Ta₃WN₄ (P6̄m2, hexagonal) by rMS-RPBEl -> cell volume V (Z = 1) 85.11 Å³
C₂₀H₁₇N₃O₃ (P1, triclinic) by r2SCAN+rVV10 -> cell volume (43 atoms) 403.8 Å³
KBaLaI₆ (Fdd2, orthorhombic) by DFT (r2SCAN) -> volume of the unit cell 4117 Å³, number of formula units Z 8
Na₅Cr₂Nb₃O₁₀ (P6̄m2, hexagonal) by DFT (r2SCAN) -> volume of the unit cell 212.8 Å³, number of formula units Z 1, volume per atom 10.64 Å³
In₂RuMoSe₆ (P1̄, triclinic) by r2SCAN+rVV10 -> volume of the unit cell 476.0 Å³, number of atoms in the cell 20
anti-K2NiF4-type Ca₄Sb₂O by hybrid DFT (HSE06) -> unit cell volume (Z = 2) 359.0 Å³, volume per atom 25.64 Å³
Cu2Al2HTe4 (P1) by DFT (r2SCAN) -> volume of the conventional unit cell (9 atoms) 231.6 Å³
CoIr₅ (P4/nmm, tetragonal) by DFT (r2SCAN) -> conventional cell volume (12 atoms) 165.5 Å³
PtIn (R3̄m, rhombohedral) by LAK -> unit cell volume (hexagonal axes, 6 atoms) 112.1 Å³
Pb₂SnTiO₆ (P4mm, tetragonal) by MACE-MPA-0 (machine-learned potential) -> conventional cell volume 138.2 Å³, number of atoms in the cell 10
In₅GaS₆ (P2₁/m, monoclinic) by DFT (r2SCAN) -> unit cell volume (24 atoms) 602.2 Å³
BaSiP2 (I-42d) by r2SCAN+rVV10 -> unit cell volume 389.8 Å³, number of formula units Z 4, volume per atom 24.36 Å³
titanium nitride by DFT (PBEsol) -> unit cell volume 74.31 Å³, number of formula units Z 4
rock-salt neptunium monophosphide by PET-OMat-S (machine-learned potential) -> cell volume V 175.8 Å³, number of atoms in the cell 8
Sc2HfPd (P4/mmm) by vdW-DF3-opt2 -> unit cell volume (4 atoms) 79.49 Å³
BaCd₂O₃ (P3̄m1, trigonal) by WC -> volume of the conventional unit cell (Z = 1) 90.76 Å³
RuCu3 (Pm-3m) by DFT (PBEsol) -> unit cell volume (Z = 1) 47.96 Å³, volume per atom 11.99 Å³
W₃Ir (Pm3̄n, cubic) by DFT (PBEsol) -> unit cell volume 122.8 Å³, number of atoms in the cell 8
PbMg₂I₆ (R3m, rhombohedral) by DFT-LDA -> cell volume V (hexagonal axes) 926.3 Å³, number of formula units Z 3
C2H7NO3S (P21/c) by r2SCAN+rVV10 -> conventional cell volume 455.8 Å³, number of atoms in the cell 56
Sc₄In₂O (I4/mmm, tetragonal) by DFT (PBEsol) -> volume of the conventional unit cell 278.1 Å³, number of atoms in the cell 14, volume per atom 19.87 Å³
BaCaOS (R3m, rhombohedral) by DFT (PBE) -> unit cell volume (hexagonal axes, Z = 3) 274.5 Å³
W₂Ag (Fmmm, orthorhombic) by DFT (r2SCAN) -> unit cell volume 196.4 Å³, number of formula units Z 4
Ca₂AuCu₃ (Cm, monoclinic) by DFT (PBEsol) -> cell volume V (12 atoms) 224.1 Å³